Simulation summary

When IrMn$_{2}$B$_{2}$ (Cmmm, orthorhombic) is calculated with PBEsol, the unit-cell volume is 93.44 Å³ and the number of atoms in the cell is 10.